First-principles data

Crystal	Symmetry	Method	Result
ScAgGa2 intermetallic	P4/mmm	OFR2	unit cell volume (4 atoms) 68.42 Å³
Ge7S5Se2	R-3m	DFT-HSE06	unit cell volume (hexagonal axes) 857.9 Å³; number of atoms in the cell 42; volume per atom 20.43 Å³
Sb4S5Cl2	Pnma	r2SCAN+rVV10	unit cell volume 1139 Å³; number of formula units Z 4
titanium tantalum aluminum carbide TiTa8AlC6	P-6m2	DFT-PBE	unit cell volume (Z = 1) 209.3 Å³
lanthanum copper tin sulfide La3CuSnS7	P63	SevenNet-0 (machine-learned potential)	unit cell volume (24 atoms) 568.7 Å³; volume per atom 23.70 Å³
Al4NSb3	I-42m	DFT-PBEsol	unit cell volume 363.0 Å³; number of formula units Z 2
K3Al2F9	P4/mmm	DFT-r2SCAN	unit cell volume (14 atoms) 198.8 Å³
YPtNi intermetallic	P-62m	DFT-PBEsol	unit cell volume 153.3 Å³; number of atoms in the cell 9